Within r²SCAN+rVV10, germanium diselenide (Ibam, No. 72) is found to have a hole mass (along a) of 1.3 m_e, a hole mass (along c) of 1.6 m_e and a hole mass (along b) of 1.7 m_e.
Ba3 Cr2 O9 Pu1 (P-3m1, No. 164) was studied in r²SCAN+U, where its hole mass (in the ab plane) equals 3.7 m_e and its hole mass (along c) equals 5.6 m_e.
Within r²SCAN+rVV10, Pb1 Se3 (P2_1/m, No. 11) is found to have a hole mass (at 6° from the normal to the bc plane) of 0.12 m_e, a hole mass (at 6° from c) of 0.61 m_e and a hole mass (along b) of 0.62 m_e.
Within r²SCAN+rVV10, Br1 Cl2 Cs1 Cu2 (P2_1/m, No. 11) is found to have a hole mass (at 7° from c) of 4.3 m_e, a hole mass (along b) of 7.9 m_e and a hole mass (at 7° from the normal to the bc plane) of 12 m_e.
Within r2SCAN meta-GGA, B4 Mo1 Tb1 (Pbam, No. 55) is found to have a hole mass (along c) of 0.24 m_e, a hole mass (along a) of 0.51 m_e and a hole mass (along b) of 1.9 m_e.
Within r2SCAN meta-GGA, Ag1 O5 Pa1 Si1 (C2/c, No. 15) is found to have a hole mass (normal to the bc plane) of 4.2 m_e, a hole mass (along c) of 4.9 m_e and a hole mass (along b) of 19 m_e.
Rb2AmO4 (I4/mmm) was studied in r2SCAN meta-GGA, where its hole mass (in the ab plane) equals 3.1 m_e.
Within r2SCAN meta-GGA, Na4Cu(P3O9)2·4H2O (P-1, No. 2) is found to have a hole mass (at 8° from the normal to the bc plane) of 45 m_e.